Zr2Ag3Ge (Pmm2, no. 25) | DFT-r2SCAN | cell volume (Z = 1) 110.9 Å³ | volume per atom 18.48 Å³
SnGeSi4N8 (I-4, no. 82) | DFT-PBEsol | cell volume 301.2 Å³ | number of atoms in the cell 28
MnFe5Co (Cm, no. 8) | MEAM (force field) | cell volume 164.1 Å³ | number of atoms in the cell 14 | volume per atom 11.72 Å³
RbSnTe2S (P-1) | DFT-HSE06 | cell volume (Z = 2) 392.5 Å³
rhombohedral BiAlO3 (R3c, no. 161) | PET-MAD-S 1.6 (machine-learned potential) | cell volume (hexagonal axes) 332.1 Å³ | number of atoms in the cell 30
AlNbO4 (P-4m2) | PET-OMat-S (machine-learned potential) | cell volume (Z = 1) 61.52 Å³ | volume per atom 10.25 Å³
Ba2IrAl (R3m) | DFT-r2SCAN | cell volume (hexagonal axes) 448.0 Å³ | number of atoms in the cell 12
NaMnF4 (C2/m) | DFT-r2SCAN | cell volume 154.7 Å³ | number of atoms in the cell 12
In6N2As3Sb (P3m1, no. 156) | LAK | cell volume (Z = 1) 313.7 Å³ | volume per atom 26.14 Å³
YPd3B (P4mm) | DFT-r2SCAN | cell volume (Z = 1) 77.95 Å³
Na2MnRhP2 (P4/nmm, no. 129) | DFT-r2SCAN | cell volume 217.4 Å³ | number of formula units Z 2 | volume per atom 18.12 Å³
NiFe (R-3m) | EAM (force field) | cell volume (hexagonal axes) 63.69 Å³ | number of formula units Z 3 | volume per atom 10.62 Å³